Simulation summary

r2SCAN shifted to the HSE06 gap run on Ba3Zn5Sc2O11 (F-43m) finished: direct absorption edge (α = 10 μm⁻¹) = 4.86 eV, direct absorption coefficient at 589 nm = 0.00 per μm, ideal solar cell efficiency for a 0.5 μm thick absorber with direct absorption only = 0.0 %
r2SCAN+U shifted to the HSE06 gap run on cubic Sr2FeTaO6 (strontium iron tantalum oxide) (Fm-3m) finished: direct absorption edge (α = 10 μm⁻¹) = 4.41 eV, direct absorption coefficient at 589 nm = 0.00 per μm, ideal solar cell efficiency for a 0.5 μm thick absorber with direct absorption only = 0.4 %
r2SCAN shifted to the HSE06 gap run on cubic HgCs2SiF6 (Fm-3m) finished: direct absorption edge (α = 10 μm⁻¹) = 5.72 eV, direct absorption coefficient at 589 nm = 0.00 per μm, ideal solar cell efficiency for a 0.5 μm thick absorber with direct absorption only = 0.0 %
r2SCAN shifted to the HSE06 gap run on tetragonal Ag4GeO5 (I4) finished: direct absorption edge (α = 10 μm⁻¹) = 0.82 eV, ideal solar cell efficiency for a 0.5 μm thick absorber with direct absorption only = 15.6 %
r2SCAN shifted to the HSE06 gap run on cubic Ba2LuAuO6 (barium lutetium gold oxide) (Fm-3m) finished: direct absorption edge (α = 10 μm⁻¹) = 3.41 eV, direct absorption coefficient at 589 nm = 0.00 per μm, ideal solar cell efficiency for a 0.5 μm thick absorber with direct absorption only = 2.4 %
r2SCAN shifted to the HSE06 gap with spin–orbit coupling run on cubic K3HPo (Pm-3m) finished: direct absorption edge (α = 10 μm⁻¹) = 3.11 eV, direct absorption coefficient at 589 nm = 0.00 per μm, ideal solar cell efficiency for a 0.5 μm thick absorber with direct absorption only = 7.0 %
r2SCAN+rVV10 shifted to the HSE06 gap run on triclinic C28H24N2O4S4 (P-1) finished: direct absorption edge (α = 10 μm⁻¹) = 1.94 eV, ideal solar cell efficiency for a 0.5 μm thick absorber with direct absorption only = 16.3 %
r2SCAN shifted to the HSE06 gap run on Bi12GeO20 (I23) finished: direct absorption edge (α = 10 μm⁻¹) = 4.15 eV, direct absorption coefficient at 589 nm = 0.00 per μm, ideal solar cell efficiency for a 0.5 μm thick absorber with direct absorption only = 0.0 %
r2SCAN shifted to the HSE06 gap run on cubic K2TbNpO6 (potassium terbium neptunium oxide) (Fm-3m) finished: direct absorption edge (α = 10 μm⁻¹) = 4.03 eV, direct absorption coefficient at 589 nm = 0.00 per μm, ideal solar cell efficiency for a 0.5 μm thick absorber with direct absorption only = 0.2 %
r2SCAN shifted to the HSE06 gap run on cubic Rb2LiScF6 (rubidium lithium scandium fluoride) (Fm-3m) finished: direct absorption edge (α = 10 μm⁻¹) = 9.58 eV, direct absorption coefficient at 589 nm = 0.00 per μm, ideal solar cell efficiency for a 0.5 μm thick absorber with direct absorption only = 0.0 %
r2SCAN+rVV10 shifted to the HSE06 gap run on cubic Fr2KYCl6 (francium potassium yttrium chloride) (Fm-3m) finished: direct absorption edge (α = 10 μm⁻¹) = 6.72 eV, direct absorption coefficient at 589 nm = 0.00 per μm, ideal solar cell efficiency for a 0.5 μm thick absorber with direct absorption only = 0.0 %
r2SCAN+rVV10 shifted to the HSE06 gap run on PuHfBr6 (C2/m) finished: direct absorption edge (α = 10 μm⁻¹) = 0.35 eV, direct absorption coefficient at 589 nm = 1.2 per μm, ideal solar cell efficiency for a 0.5 μm thick absorber with direct absorption only = 5.5 %
r2SCAN+U shifted to the HSE06 gap run on cubic NaFeIn2F6 (sodium iron indium fluoride) (Fm-3m) finished: direct absorption edge (α = 10 μm⁻¹) = 4.79 eV, direct absorption coefficient at 589 nm = 0.00 per μm, ideal solar cell efficiency for a 0.5 μm thick absorber with direct absorption only = 3.9 %
r2SCAN shifted to the HSE06 gap run on langbeinite-type K2Ca2S3O12 (P213) finished: direct absorption edge (α = 10 μm⁻¹) = 8.83 eV, direct absorption coefficient at 589 nm = 0.00 per μm, ideal solar cell efficiency for a 0.5 μm thick absorber with direct absorption only = 0.0 %
r2SCAN+rVV10 shifted to the HSE06 gap run on triclinic BaCl4 (barium chloride) (P-1) finished: direct absorption edge (α = 10 μm⁻¹) = 4.17 eV, direct absorption coefficient at 589 nm = 0.00 per μm, ideal solar cell efficiency for a 0.5 μm thick absorber with direct absorption only = 0.0 %
r2SCAN+U shifted to the HSE06 gap run on cubic Li6MnBr8 (lithium manganese bromide) (Fm-3m) finished: direct absorption edge (α = 10 μm⁻¹) = 6.40 eV, direct absorption coefficient at 589 nm = 0.00 per μm, ideal solar cell efficiency for a 0.5 μm thick absorber with direct absorption only = 0.0 %